CrMn2Ru (P4/mmm) by r2SCAN -> reflectivity at 450 nm 52 %, reflectivity at 550 nm 50 %, reflectivity at 633 nm 48 %, reflectivity at 650 nm 48 %
Br11 Ge5 K1 (C2/m, No. 12) by r2SCAN+rVV10 -> average atomic basin volume of potassium from Bader analysis 24.3 Å^3, average atomic basin volume of germanium from Bader analysis 18.9 Å^3, average atomic basin volume of bromine from Bader analysis 36.6 Å^3
Bi2 F2 O1 Sr2 Ti2(100) surface (I4/mmm, No. 139), slab thickness = 4.1 Å by r2SCAN -> calculated bandgap energy 0.2 eV
Gd4 O7 Pd1 (P-1, No. 2) by r2SCAN -> density 8.41 g/cm^3, formation energy ΔEcp relative to the most competing phases 11 meV/atom, E_coh 6.54 eV per atom
K2Ge3Cl8 (C2/m) by r2SCAN+rVV10 -> formation energy relative to the convex hull 81 meV/atom, E_coh 3.22 eV per atom, density 2.58 g/cm^3
Na2 O3 Sn1 (C2/c, No. 15) by r2SCAN -> electronic part of the relative permittivity (εel) 3.21, ε_ion 5.53, refractive index n 1.79, Δn 0.138, reflectivity below the band gap 0.081, clamped-ion polarisability 7.30 Å³ per formula unit
Co1 Li4 Mn1 O6 (C2, No. 5) by HSE06 -> largest absolute integrated magnetization in any Mn atomic sphere 2.60 μ_B, largest absolute integrated magnetization in any Co atomic sphere 0.97 μ_B
ordered Ba0.5Ca0.5SnO3 (Pmc21, No. 26) by r2SCAN -> effective hole mass parallel to b 2.5 m_e, hole mass parallel to the c-axis 2.7 m_e, effective mass of holes in the a direction 3.0 m_e
NbPtGa (F-43m) by r2SCAN -> average ħω_LO 30 meV
WTe3O12 (P2) by r2SCAN (remark: signs depend on the cell's orientation) -> d14 -2.0 pC/N, d16 -9.2 pC/N, d21 0.0 pC/N, d22 -0.2 pC/N, d23 0.1 pC/N, d25 -0.8 pC/N
In5 Pt2 Y1 (Immm, No. 71) by r2SCAN -> nearest-neighbour bond length d(Pt–In) 2.71 angstrom, nearest-neighbour bond length d(Y–Pt) 3.09 angstrom
PdAs2S4 (P21/c) by r2SCAN+rVV10 -> formation energy ΔEcp relative to the most competing phases 7 meV/atom
F-43m BeTe(110) on I-42d CuAlSe2(110) by r2SCAN+rVV10 -> valence band lineup (film measured from the substrate) 0.19 eV
B1 Ce6 N3 O6 (P21, No. 4) by r2SCAN -> V/N 15 Å3/atom
In1 Pd1 Ti1 (Cmcm, No. 63) by r2SCAN -> elastic tensor component C11 175 GPa, elastic tensor component C12 117 GPa, elastic tensor component C13 74.0 GPa, elastic tensor component C22 163 GPa, elastic tensor component C23 117 GPa, elastic tensor component C33 179 GPa
Cu2 Ga1 P4 Sn1 (I-4, No. 82) by MACE-MPA-0 (machine-learned potential) -> modulus of rigidity (Hill average) 18.81 GPa, E_VRH 51.47 GPa, elastic constant C11 77.51 GPa, elastic constant C12 58.52 GPa, elastic constant C13 56.53 GPa, elastic constant C33 89.74 GPa
Cs3PSe4 (Pnma) by r2SCAN -> formation enthalpy -1.1 eV per atom
Au3 Ca2 Si1 (Cm, No. 8) by r2SCAN -> PDOS(EF) of calcium 3d orbitals per eV per atom of Ca 0.31, PDOS(EF) of gold 5d orbitals per eV per atom of Au 0.075, PDOS(EF) of silicon 3p orbitals per eV per atom of Si 0.64
Au2 F12 Ra1 (P-4m2, No. 115) by r2SCAN+rVV10 shifted to the HSE06 gap -> photon energy hν at the 1 per micron onset of direct absorption 4.20 eV, calculated energy difference ΔE (absorption onset minus band gap) 0.17 eV, photon energy hν at the 10 per micron onset of direct absorption 4.40 eV, direct contribution to the absorption coefficient at 589 nm 0.00 per μm, theoretical maximum power conversion efficiency of a 0.5 μm thick solar cell from direct absorption 0.0 %
Cu1 Pd1 Sc1 (Cmcm, No. 63) by r2SCAN -> calculated bandgap energy 0.0 eV
Mo1 Nb2 Ta2 Ti4 (P-1, No. 2) by r2SCAN -> elastic tensor component C44 56.6 GPa, elastic tensor component C55 48.1 GPa, elastic tensor component C66 45.5 GPa, elastic tensor component C14 3.3 GPa, elastic tensor component C15 -1.3 GPa, elastic tensor component C16 -3.3 GPa
P4/mbm Nb3B2(100) deposited on Fm-3m lanthanum monotelluride (100) by r2SCAN+rVV10 -> work of separation W_sep 2.32 J m⁻², minimum interfacial distance 2.76 angstrom, work function of the film minus that of the substrate 0.730 eV
Ag2 Au1 In1 (F-43m, No. 216) by r2SCAN -> L* 79, a* 5, color parameter b* -3, C*ab 6
ordered Mg2.5Zn2.5Rh (C2/m, No. 12) by r2SCAN -> free-carrier plasma energy without interband screening 5.40 eV, lowest principal unscreened plasma frequency 3.53 eV, lowest plasmon energy 12.86 eV, plasmonic figure of merit −ε′/ε″ at 633 nm 0.14, solar energy absorption of an opaque layer 34 %, daylight transmission at 10 nm thickness 21 %
Fm-3m magnesium selenide (100) deposited on Cmc21 strontium bismuth tantalate (100) by r2SCAN+rVV10 -> minimum interfacial distance 2.00 angstrom, dipole-induced potential shift at the interface -1.26 eV
O7 Ti1 V2 (Pa-3, No. 205) by r2SCAN+U -> density 2.76 g/cm^3, formation energy ΔEcp relative to the most competing phases -17 meV/atom
Cu1 In1 Se1 Si1 Te3 (P1, No. 1) by PBEsol -> frequency of the lowest Γ-point optical mode (negative values denote imaginary frequencies) 54.34 cm^-1
NbFeTe2 (2L) by r2SCAN+rVV10 (remark: this method failed a lab check: work of separation) -> ideal work of separation 0.354 J m⁻²
CuCoO3 (R-3) by HSE06 -> calculated bandgap energy 2.1 eV
Au1 Ba2 Bi4 Pt3 (P-4m2, No. 115) by r2SCAN+rVV10 -> barium electric field gradient (Vzz) -1.27 ×10²¹ V/m², Ba-site field-gradient asymmetry parameter 0.14, unsigned quadrupole coupling constant (QCC) of Ba 7.27 MHz, highest NQR transition frequency for Ba 3.65 MHz
ordered Si0.5Sn0.5 (P3m1, No. 156) by PET-MAD-S 1.6 (machine-learned potential) -> V/N 27 Å3/atom
Nb1 Ru2 V3 (Cmmm, No. 65) by r2SCAN -> ε2 at 0.5 eV excluding the intraband (Drude) term 85, ε2 at 0.75 eV excluding the intraband (Drude) term 89, ε2 at 1 eV excluding the intraband (Drude) term 72, ε2 at 1.25 eV excluding the intraband (Drude) term 50, ε2 at 1.5 eV excluding the intraband (Drude) term 43, ε2 at 2 eV excluding the intraband (Drude) term 38